Calculated properties

Ba2HfVO6 (space group I4/mmm) | r2SCAN+U | mean Bader basin volume (Ba) 20.9 Å³ | mean Bader basin volume (Hf) 9.8 Å³ | mean Bader basin volume (V) 7.0 Å³ | mean Bader basin volume (O) 12.6 Å³
tetragonal Y2MnRuSi2 (space group P-4m2, No. 115) | DFT (r2SCAN) | mean Bader basin volume (Y) 17.2 Å³ | mean Bader basin volume (Mn) 12.4 Å³ | mean Bader basin volume (Ru) 19.6 Å³ | mean Bader basin volume (Si) 23.6 Å³
tetragonal Nb2Pt (space group P4_2/mnm, No. 136) | DFT (r2SCAN) | mean Bader basin volume (Nb) 15.0 Å³ | mean Bader basin volume (Pt) 20.9 Å³
monoclinic SrAgCrF6 (space group P2_1/c, No. 14) | r2SCAN+U | mean Bader basin volume (Ag) 18.1 Å³ | mean Bader basin volume (Sr) 17.1 Å³ | mean Bader basin volume (Cr) 7.4 Å³ | mean Bader basin volume (F) 14.0 Å³
RhPtGa2 (space group P4/mmm) | DFT (r2SCAN) | mean Bader basin volume (Rh) 16.1 Å³ | mean Bader basin volume (Pt) 18.6 Å³ | mean Bader basin volume (Ga) 11.0 Å³
orthorhombic Ta2Ru5P (space group Pbam, No. 55) | DFT (r2SCAN) | mean Bader basin volume (Ta) 12.0 Å³ | mean Bader basin volume (Ru) 15.2 Å³ | mean Bader basin volume (P) 13.4 Å³
tetragonal Zr2FeAu (space group P4/mmm, No. 123) | DFT (r2SCAN) | mean Bader basin volume (Zr) 15.0 Å³ | mean Bader basin volume (Fe) 18.6 Å³ | mean Bader basin volume (Au) 25.0 Å³
monoclinic Sc2WC2 (space group C2/c, No. 15) | DFT (r2SCAN) | mean Bader basin volume (Sc) 10.9 Å³ | mean Bader basin volume (W) 20.3 Å³ | mean Bader basin volume (C) 13.9 Å³
tetragonal SrCaCu2O4 (space group I4/mmm, No. 139) | r2SCAN+U | mean Bader basin volume (Sr) 14.7 Å³ | mean Bader basin volume (Ca) 11.8 Å³ | mean Bader basin volume (Cu) 11.6 Å³ | mean Bader basin volume (O) 12.6 Å³
tetragonal Mg4Au3Ge (space group P4/mmm, No. 123) | DFT (r2SCAN) | mean Bader basin volume (Mg) 5.9 Å³ | mean Bader basin volume (Au) 29.7 Å³ | mean Bader basin volume (Ge) 30.5 Å³
orthorhombic Mg2SnGeN4 (space group Pmn2_1, No. 31) | DFT (r2SCAN) | mean Bader basin volume (Mg) 5.3 Å³ | mean Bader basin volume (Sn) 14.0 Å³ | mean Bader basin volume (Ge) 9.0 Å³ | mean Bader basin volume (N) 17.1 Å³
Au2Sb (space group Cmcm) | DFT (r2SCAN) | mean Bader basin volume (Au) 22.3 Å³ | mean Bader basin volume (Sb) 21.4 Å³
orthorhombic MnUO4 (space group Imma, No. 74) | r2SCAN+U | mean Bader basin volume (Mn) 9.9 Å³ | mean Bader basin volume (U) 14.5 Å³ | mean Bader basin volume (O) 13.5 Å³
SrCdAsI (space group R-3m) | r2SCAN+rVV10 | mean Bader basin volume (Sr) 19.7 Å³ | mean Bader basin volume (Cd) 22.2 Å³ | mean Bader basin volume (As) 33.0 Å³ | mean Bader basin volume (I) 53.2 Å³
triclinic PtCu4Ag (space group P-1, No. 2) | DFT (r2SCAN) | mean Bader basin volume (Pt) 18.1 Å³ | mean Bader basin volume (Cu) 11.5 Å³ | mean Bader basin volume (Ag) 15.1 Å³
ZnRh5S8 (space group F-43m) | DFT (r2SCAN) | mean Bader basin volume (Zn) 13.8 Å³ | mean Bader basin volume (Rh) 15.0 Å³ | mean Bader basin volume (S) 19.4 Å³
Pd3Pt7 (space group C2/m) | DFT (r2SCAN) | mean Bader basin volume (Pd) 13.6 Å³ | mean Bader basin volume (Pt) 15.8 Å³
tetragonal V7Ge (space group I4/mmm, No. 139) | DFT (r2SCAN) | mean Bader basin volume (V) 12.7 Å³ | mean Bader basin volume (Ge) 19.1 Å³
rhombohedral Cu6Zn8Si (space group R-3, No. 148) | DFT (r2SCAN) | mean Bader basin volume (Cu) 13.2 Å³ | mean Bader basin volume (Zn) 14.4 Å³ | mean Bader basin volume (Si) 15.2 Å³
trigonal KLiTiI6 (space group P312, No. 149) | r2SCAN+rVV10 | mean Bader basin volume (K) 22.3 Å³ | mean Bader basin volume (Li) 4.0 Å³ | mean Bader basin volume (Ti) 10.6 Å³ | mean Bader basin volume (I) 50.7 Å³
monoclinic NH4ScAs2O7 (space group P2_1/c, No. 14) | DFT (r2SCAN) | mean Bader basin volume (N) 16.0 Å³ | mean Bader basin volume (H) 2.6 Å³ | mean Bader basin volume (Sc) 8.4 Å³ | mean Bader basin volume (As) 7.9 Å³ | mean Bader basin volume (O) 17.0 Å³
monoclinic La4SnTe2Se (space group P2/m, No. 10) | r2SCAN+rVV10 | mean Bader basin volume (La) 24.7 Å³ | mean Bader basin volume (Sn) 43.2 Å³ | mean Bader basin volume (Te) 43.1 Å³ | mean Bader basin volume (Se) 35.2 Å³
Tl2CuHgBr6 (space group C2/m) | r2SCAN+U+rVV10 | mean Bader basin volume (Tl) 32.2 Å³ | mean Bader basin volume (Cu) 12.5 Å³ | mean Bader basin volume (Hg) 23.8 Å³ | mean Bader basin volume (Br) 33.8 Å³
Hf2Ni2Si3 (space group Cmcm) | DFT (r2SCAN) | mean Bader basin volume (Hf) 13.4 Å³ | mean Bader basin volume (Ni) 12.8 Å³ | mean Bader basin volume (Si) 16.0 Å³